[r2SCAN+rVV10] Sm3Mg2N5S2 (space group P4mm): conventional cell volume = 407.0 Å³, number of formula units Z = 2
[r2SCAN+D3(BJ)] LaH2I (space group P-3m1): conventional cell volume = 166.4 Å³, number of atoms in the cell = 8
[r2SCAN meta-GGA] AlGaP2S8 (space group C2): conventional cell volume = 543.9 Å³, number of atoms in the cell = 24
[DFT (PBEsol)] YOsBeH6 (space group F-43m): conventional cell volume = 318.2 Å³, number of formula units Z = 4, volume per atom = 8.840 Å³